HSE06 run on Mg2Y2HgAu3 (I4mm) finished: B0 = 72 GPa
r²SCAN with HSE06 band edges run on dmitryivanovite (Al2CaO4), N dopant on an O site (NO), site 4e at 0.21 0.07 0.04 finished: spectral width of the emission at T = 300 K (e⁻ capture, initial q = 0) = 0.75 eV
r²SCAN and r²SCAN+rVV10 run on GaIn4AgSe8 (P-42m) (remark: signs depend on the cell's orientation) finished: clamped-ion electro-optic coefficient r41 = 3.45 pm/V, clamped-ion electro-optic coefficient r63 = 3.44 pm/V
r2SCAN run on β-SrCN2 (R-3m) finished: E_form = -0.98 eV per atom; vs measured: SrCN2 (phase not stated): formation enthalpy = -72.5 kcal/mol (298 K)
r²SCAN+rVV10 run on Cs2MnF4 (I4/mmm) finished: atomic volume = 19.2 Å³/atom
r2SCAN run on Ni2YSi2 (I4/mmm) finished: dimensionless electron–phonon coupling (EPC) strength λ = 0.38, Σλ_ν/λ for the three lowest phonon branches (ν = 1–3) = 36 %, SC transition temperature (Tc) = 0.26 K, anisotropic superconducting transition temperature = 0.32 K, Tc (McMillan) = 0.30 K, Tc^AD = 0.30 K
MS0 run on LaAgSe (P4/nmm) (remark: doubtful: it includes the strain energy of another functional's geometry) finished: E_form = -0.94 eV per atom
r²SCAN+rVV10 run on YBiTe (P4/nmm), (110) surface finished: surface energy = 0.67 J/m²